Computed values

compound, space group, case, method, remark, result
cubic F6HfK2, No. 225, -, hybrid DFT (HSE06), -, theoretical lowest direct bandgap 9.32 eV; theoretical Eg^SOC 9.31 eV; theoretical minimum direct band gap with spin-orbit coupling 9.31 eV
Rb2AgF6, I4/mmm, -, hybrid DFT (HSE06), -, theoretical lowest direct bandgap 2.07 eV
orthorhombic RuSbY, No. 62, -, DFT (r2SCAN), -, perceptual lightness L* 72; CIELAB a* -1; b* value 2; CIELAB chroma C* 2
orthorhombic CaIn4Y, No. 47, -, DFT (r2SCAN), "metallic, and in good metals electrons carry most of the heat", B/G 1.77; longitudinal acoustic velocity 3.84 km/s; transverse speed of sound 2.18 km/s; average sound speed v_avg 2.42 km/s; Debye temperature (ΘD) 244 K; minimal lattice thermal conductivity (k_min) 0.52 W/m·K
orthorhombic C2Cr2V, No. 36, -, DFT (r2SCAN), -, formation energy per atom -0.18 eV per atom
In0.4375Al0.5625As0.0625P0.9375/In0.0625Al0.875Ga0.0625As heterojunction (substrate: GaAs(001)), -, -, HSE06 + SOC, -, VBM of In0.4375Al0.5625As0.0625P0.9375 relative to In0.0625Al0.875Ga0.0625As -0.300 eV; theoretical Eg(In0.4375Al0.5625As0.0625P0.9375) 2.147 eV; theoretical Eg(In0.0625Al0.875Ga0.0625As) 1.917 eV
SrSeO4, P21/c, "(001) surface, 6.9 Å film", hybrid DFT (HSE06), -, E_vac − E_VBM 8.70 eV
rhombohedral OScSi, No. 166, -, TM, -, volume 14.6 Å³ per atom
tetragonal MgS5Zn4(100), No. 82, -, DFT (r2SCAN), -, surface energy per unit area 0.73 J/m^2
triclinic C22H20Ag2F6N4O6S2, No. 2, -, r2SCAN+rVV10, -, n(F 2p) per atom summed over filled states 5.1; DOS-weighted average of E − E_VBM over occupied F 2p states -6.59 eV
NbInPb, Cmcm, -, BEEF-vdW, -, density of electronic states g(E) within roughly 0.2 eV on either side of the Fermi level 0.445 states/eV per atom
orthorhombic CsLi2O4RbZn2, No. 21, -, rMS-RPBEl, -, formation energy per atom -1.36 eV per atom
monoclinic Na3O6Rh2Tl, No. 12, -, hybrid DFT (HSE06), -, theoretical lowest direct bandgap 3.08 eV; theoretical Eg^SOC 2.68 eV; theoretical minimum direct band gap with spin-orbit coupling 3.03 eV
tetragonal AuGe4Ni4PdRh2, No. 107, -, DFT (PBEsol), -, lowest zone-center optical phonon frequency (negative if imaginary) 64.18 cm⁻¹
Pu2O5, C2/c, -, DFT (r2SCAN), -, volume 16.0 Å³ per atom
TaNiIr2, P4/mmm, -, DFT (r2SCAN), -, unscreened plasma frequency 4.12 eV; √⟨v_F²⟩ 5.23 ×10⁵ m/s; ρ0 × λ 16.4 ×10⁻¹⁶ Ω m²; minimum plasma frequency 3.51 eV; largest principal value of ωp 4.39 eV; resistivity scaling figure of merit ρλ for the best axis 14.4 ×10⁻¹⁶ Ω m²